crystal  symmetry  system  theory  remark  result
α-germanium(II) selenide  Pnma  isolated sheet, number of layers: 3  optB88-vdW  doubtful  cleaving energy 0.50 J/m^2
Cu2Ni3SnS6  P1  -  r2SCAN meta-GGA  -  heat of formation -0.42 eV atom⁻¹
C15 HfCo2  Fd-3m  double counting: fixed, kelvin: 600  PBEsol+DMFT at 600 K with a fixed double counting  -  magnetic-ion PDOS normalized to the total DOS at the poorer DMFT gap edge (0 when the gap is absent or determined by a wide band) 0.0 %; DMFT average long-lived local moment per Co atom 0.3 Bohr magnetons
cubic ScMnNi2  Fm-3m  -  r2SCAN meta-GGA  -  density 6.44 g/cm³; formation energy ΔEcp relative to the most competing phases 37 meV per atom; E_coh 4.50 eV atom⁻¹; density of states at the Fermi level 0.82 per eV per atom
orthorhombic Y3Co6Sn5  Immm  -  DFT (PBE)  -  density 7.78 g/cm³; formation energy ΔEcp relative to the most competing phases 25 meV per atom; E_coh 4.53 eV atom⁻¹; density of states at the Fermi level 0.88 per eV per atom
trigonal ordered AlAs0.5Sb0.5  P3m1  -  LDA (VWN)  doubtful: the gap is so narrow that the bands may be inverted  effective mass of electrons 0.09 m_e
cubic rubidium germanium tribromide  -  -  r2SCAN+rVV10  -  density 4.07 g/cm³; formation energy ΔEcp relative to the most competing phases 26 meV per atom; E_coh 3.03 eV atom⁻¹
rhombohedral WMo2Te6  R3m  -  a calculation of effective masses (r2SCAN on HSE06+D3's structure, without spin-orbit coupling)  -  mean hole effective mass mh* 2.15 m_e; electron density-of-states effective mass 1.61 m_e; minimum directional electron effective mass 0.42 m_e; effective electron mass mn* in the direction of largest mass 0.55 m_e; interband spacing to the next-higher band at the electron band edge 0.58 eV; DOS effective mass md* for holes 1.94 m_e
orthorhombic InCuO  Pma2  -  SevenNet-0 (machine-learned potential)  without LO-TO splitting  highest phonon wavenumber at q = 0 (without LO–TO splitting) 659 cm⁻¹
monoclinic CsAgMgTe2  P2_1/c  -  r2SCAN+rVV10  -  heat of formation -0.89 eV atom⁻¹
tetragonal ordered Ge0.5Si0.5C  P-4m2  uniaxial [001] strain of +1%  HSE06@PBE  -  calculated bandgap energy 2.30 eV
α-zirconium  P6_3/mmc  uniaxial [11-20] strain of +1%  DFT (PBE)  -  average transverse strain -0.310 %
tetragonal Cs2SnBr2Cl4  I4/mmm  -  optB88-vdW  -  heat of formation -1.73 eV atom⁻¹
Ag  Fm-3m  +3% shear strain between [001] and [110]  EAM (force field)  -  E_strain 2.732 meV per atom; τ_shear 1.706 GPa
tetragonal TaHfN  P4/nmm  -  PET-OMAD-S (machine-learned potential)  -  lowest ω_opt(Γ) (< 0 if imaginary) 65.82 cm⁻¹
rhombohedral Cs2NaCoF6  R-3m  -  r2SCAN+U  the magnetic order is undecided  largest atomic magnetic moment 3.17 Bohr magnetons; Js 0.00 T; ferromagnetic stabilization energy relative to the lowest competing magnetic order 0.0 meV per magnetic atom
hexagonal Y2PtAs2  P6_3mc  -  r2SCAN meta-GGA  -  density 7.82 g/cm³; formation energy ΔEcp relative to the most competing phases 32 meV per atom; E_coh 5.45 eV atom⁻¹; density of states at the Fermi level 0.14 per eV per atom
NaBa2GdS4  Fmm2  -  r2SCAN meta-GGA  -  largest atomic magnetic moment 6.97 Bohr magnetons; Js 0.00 T; ferromagnetic stabilization energy relative to the lowest competing magnetic order -2 meV per magnetic atom
rhombohedral Ba2NiTiO6  R-3m  -  the Bethe-Salpeter equation (on r2SCAN's bands)  -  Bethe-Salpeter binding energy Eb of the first singlet exciton 1.374 eV; energy spacing from the lowest singlet exciton (S1) to the first nondark one 546 meV; ΔEST 404.4 meV
monoclinic TlAlSiS4  P2  -  r2SCAN meta-GGA  -  density 3.67 g/cm³; formation energy ΔEcp relative to the most competing phases 51 meV per atom; E_coh 4.05 eV atom⁻¹
tetragonal HgZnGeSe4  I-4  -  HSE06 hybrid DFT  -  calculated lowest direct bandgap 1.59 eV
trigonal Ge2Te3I4  P-3m1  -  HSE06 hybrid DFT  -  calculated lowest direct bandgap 1.08 eV
tetragonal SiSeS  I4_122  -  r2SCAN+rVV10  -  heat of formation -0.60 eV atom⁻¹
monoclinic BiIBr2  C2/m  -  r2SCAN+D3  -  density 5.36 g/cm³